[r2SCAN meta-GGA] Ni9Ge2Sb [P4/mmm]: plasma frequency = 2.54 eV, vF,rms = 3.02 ×10⁵ m/s, ρλ = 24.0 ×10⁻¹⁶ Ω m², minimum plasma frequency = 2.22 eV, ħω_p (max) = 2.68 eV, resistivity–mean free path product along the best axis = 21.5 ×10⁻¹⁶ Ω m²
[r2SCAN meta-GGA] La5In2Si [Pbam]: plasma frequency = 1.93 eV, vF,rms = 2.35 ×10⁵ m/s, ρλ = 33.5 ×10⁻¹⁶ Ω m², minimum plasma frequency = 1.49 eV, ħω_p (max) = 2.54 eV, resistivity–mean free path product along the best axis = 19.3 ×10⁻¹⁶ Ω m²
[r2SCAN+rVV10] PrPdSb2 [P4/nmm]: plasma frequency = 3.87 eV, vF,rms = 4.73 ×10⁵ m/s, ρλ = 17.9 ×10⁻¹⁶ Ω m², minimum plasma frequency = 2.34 eV, ħω_p (max) = 4.44 eV, resistivity–mean free path product along the best axis = 13.9 ×10⁻¹⁶ Ω m²
[r2SCAN meta-GGA] MgPd3Au [C2/c]: plasma frequency = 4.59 eV, vF,rms = 5.94 ×10⁵ m/s, ρλ = 15.2 ×10⁻¹⁶ Ω m², minimum plasma frequency = 3.69 eV, ħω_p (max) = 5.44 eV, resistivity–mean free path product along the best axis = 11.5 ×10⁻¹⁶ Ω m²
[r2SCAN meta-GGA] Ti2ZnN [P63/mmc]: plasma frequency = 3.61 eV, vF,rms = 3.76 ×10⁵ m/s, ρλ = 14.9 ×10⁻¹⁶ Ω m², minimum plasma frequency = 2.64 eV, ħω_p (max) = 4.01 eV, resistivity–mean free path product along the best axis = 12.2 ×10⁻¹⁶ Ω m²
[r2SCAN meta-GGA] VCu2Zn3 [P4/mmm]: plasma frequency = 5.06 eV, vF,rms = 7.41 ×10⁵ m/s, ρλ = 15.2 ×10⁻¹⁶ Ω m², minimum plasma frequency = 2.87 eV, ħω_p (max) = 5.85 eV, resistivity–mean free path product along the best axis = 11.4 ×10⁻¹⁶ Ω m²
[r2SCAN meta-GGA] CrB-type YbSi [Cmcm]: plasma frequency = 2.71 eV, vF,rms = 2.55 ×10⁵ m/s, ρλ = 18.6 ×10⁻¹⁶ Ω m², minimum plasma frequency = 2.28 eV, ħω_p (max) = 3.35 eV, resistivity–mean free path product along the best axis = 13.6 ×10⁻¹⁶ Ω m²
[r2SCAN meta-GGA] Ti3Pd4Sn2 [P-3m1]: plasma frequency = 2.53 eV, vF,rms = 3.12 ×10⁵ m/s, ρλ = 25.2 ×10⁻¹⁶ Ω m², minimum plasma frequency = 1.83 eV, ħω_p (max) = 2.82 eV, resistivity–mean free path product along the best axis = 20.9 ×10⁻¹⁶ Ω m²